{"formula": "C14 Laves phase TiFe2", "xc": "EAM (force field)", "cell volume [Å³]": 159.2, "number of atoms in the cell": 12, "volume per atom [Å³]": 13.27}
{"formula": "U3Au3Sn4", "sg": "I-43d", "xc": "r2SCAN meta-GGA", "unit-cell volume (Z = 4) [Å³]": 996.4}
{"formula": "CaAu2Si2", "sg": "I4/mmm", "xc": "HSEsol", "unit cell volume (Z = 2) [Å³]": 184.2}
{"formula": "L10 PdZn", "sg": "P4/mmm, #123", "xc": "GGA-PBE", "conventional cell volume (Z = 1) [Å³]": 28.93}
{"formula": "AlB3N4", "sg": "Imm2, #44", "xc": "PBE+D3(BJ)", "unit cell volume [Å³]": 156.4, "number of atoms in the cell": 16}
{"formula": "SrPtAlGaSi", "sg": "C2, #5", "xc": "r2SCAN meta-GGA", "volume of the unit cell [Å³]": 196.6, "number of atoms in the cell": 10}
{"formula": "SrLi2Si2", "sg": "I4/mmm, #139", "xc": "GGA-PBE", "unit-cell volume (Z = 2) [Å³]": 212.2, "volume per atom [Å³]": 21.22}
{"formula": "Zr3Al", "sg": "Pm-3m, #221", "xc": "GGA-PBEsol", "volume of the unit cell [Å³]": 81.13, "number of atoms in the cell": 4, "volume per atom [Å³]": 20.28}
{"formula": "Zr5GaSb3", "sg": "Cmcm, #63", "xc": "r2SCAN meta-GGA", "conventional cell volume [Å³]": 778.0, "number of atoms in the cell": 36}
{"formula": "PdLi8", "sg": "I4/mmm, #139", "xc": "r2SCAN meta-GGA", "remark": "doubtful", "unit cell volume (18 atoms) [Å³]": 312.2}
{"formula": "KAgZn3S3O", "sg": "Cm, #8", "xc": "r2SCAN meta-GGA", "cell volume [Å³]": 355.1, "number of atoms in the cell": 18}
{"formula": "Na3NbSe4", "sg": "P-421c", "xc": "r2SCAN+rVV10", "volume of the unit cell [Å³]": 404.6, "number of formula units Z": 2}
{"formula": "Tb2Te4O11", "sg": "C2/c", "xc": "r2SCAN meta-GGA", "conventional cell volume [Å³]": 994.2, "number of atoms in the cell": 68}
{"formula": "Sn5S2Se3", "sg": "Immm, #71", "xc": "PET-OMat-S (machine-learned potential)", "unit-cell volume [Å³]": 533.1, "number of formula units Z": 2}
{"formula": "GaAuS3", "sg": "Cc, #9", "xc": "PET-MAD-S 1.6 (machine-learned potential)", "unit cell volume (20 atoms) [Å³]": 434.9}
{"formula": "KRb2Cu3P2", "sg": "R-3m", "xc": "GGA-PBEsol", "volume of the conventional unit cell (hexagonal axes) [Å³]": 583.3, "number of formula units Z": 3}